Computed values

With r²SCAN, we obtain for CoNi$_4$ (I4/m, no. 87) a net magnetic moment μ of 0.95 μB per atom.

With r²SCAN, we obtain for the (101) surface of chalcopyrite cadmium tin phosphide (I-42d, no. 122) an E$_{surf}$ of 0.69 J m-2.

With r2SCAN with HSE06 band edges, we obtain for Bi$_2$P$_4$O$_{13}$ (C2/c, no. 15) an n-type doping limit (E$_{CBM}$ − E$_F$) of 1.44 eV.

Calculations on Cs3MnI5 (I4/mcm) with r2SCAN+U+rVV10 yield an elastic constant C$_{11}$ of 17.4 GPa, an elastic constant C$_{12}$ of 5.9 GPa, an elastic constant C$_{13}$ of 9.9 GPa, an elastic constant C$_{33}$ of 18.7 GPa, an elastic constant C$_{44}$ of 10.2 GPa and an elastic constant C$_{66}$ of 7.1 GPa.

With RPA+ on HSE06's orbitals, we obtain for Ge hopping between interstitial positions in GaN (gallium nitride) (wurtzite, charge state +4) (remark: In r2SCAN a form with the displaced host atom further from the guest, or the host further rearranged, lies up to 0.5 eV below the lowest compact form; this method missed its lab check) a diffusion barrier in the (0 0 1) plane of 1.92 eV.

Calculations on SrAc$_2$HfO$_6$ (R3, no. 146) with r2SCAN + SOC yield a spin-orbit-induced spin splitting in the valence band of 70 meV, a spin splitting of the conduction band of 5 meV and a SOC-induced spin-splitting parameter α (conduction band) of 0.23 eV Å.

Calculations on a complex of a substitutional Hf impurity at the In site and a vacant O site (HfIn–VO) in InGaZnO$_4$ (IGZO) (P2/m, no. 10) (an ordered alloy) with HSE yield a metastable (2+/3+) triple donor level above the valence band of 2.69 eV, a metastable (2+/3+) triple donor level below the conduction band of 0.29 eV, a metastable (1+/2+) double donor level above the valence band of 2.25 eV and a metastable (1+/2+) double donor level below the conduction band of 0.73 eV.

With r²SCAN, we obtain for Cu2(PO4)F (C2/c) a closest P–O contact distance of 1.53 Å, a closest Cu–O contact distance of 1.90 Å and a closest Cu–F contact distance of 1.94 Å.

With r²SCAN, we obtain for LaW$_2$B$_6$ (Immm, no. 71) an elastic constant C$_{11}$ of 438 GPa, an elastic constant C$_{12}$ of 174 GPa, an elastic constant C$_{13}$ of 87.7 GPa, an elastic constant C$_{22}$ of 414 GPa, an elastic constant C$_{23}$ of 179 GPa and an elastic constant C$_{33}$ of 519 GPa.

With r2SCAN+rVV10, we obtain for InGaAs$_2$ (001) [P-4m2] [zincblende (100)] on a LaCuO$_2$ (01-12) [R-3m] substrate a work of separation of 0.89 J m-2, a shortest nearest-neighbour distance across the interface of 1.94 Å and an interface dipole barrier of 1.64 eV.

Calculations on the (100) surface of Pd$_2$Al$_2$O$_7$ (C2/m, no. 12) with r²SCAN yield a VBM depth below vacuum of 7.88 eV.

Calculations on CuAu (Imma, no. 74) with r²SCAN yield a mean Bader effective charge Q$_B$ of Cu of 0.35 e and a mean Bader effective charge Q$_B$ of Au of -0.35 e.

Calculations on LaTcO4Br (C2/m) with r2SCAN shifted to the HSE06 gap yield a calculated offset of the absorption onset above the band gap of 0.07 eV, a direct absorption onset at α = 10 μm⁻¹ of 3.68 eV, an optical absorption coefficient for vertical transitions at a wavelength of 589 nm of 0.43 per μm and a photovoltaic efficiency limit of a 0.5 μm film from direct optical transitions of 13.2 %.

With r²SCAN, we obtain for SrGaH5 (Pnma) an elastic constant C$_{44}$ of 13.0 GPa, an elastic constant C$_{55}$ of 15.7 GPa and an elastic constant C$_{66}$ of 20.1 GPa.

Calculations on K2PbNp3S8 (R3m) with r2SCAN+rVV10 yield a Pb-site V$_{zz}$ of -0.30 ×10²¹ V/m² and an asymmetry parameter η of the Pb EFG tensor of 0.41.

With r²SCAN, we obtain for TaNi$_4$Zn$_5$ (P4/mmm, no. 123) an abs. cross section per particle volume (small sphere in water, 400–700 nm) of 22 μm²/μm³ and an abs. cross section per particle volume (small sphere in water, 700–1350 nm) of 4.8 μm²/μm³.